At the r2SCAN with HSE06 band edges level, N<sub>O</sub> in ilmenite magnesium metatitanate shows a unpaired electrons (charge +3) of 0.00, a unpaired electrons (charge +1) of 0.00, a unpaired electrons (charge 0) of 1 and a unpaired electrons (charge -1) of 0.00.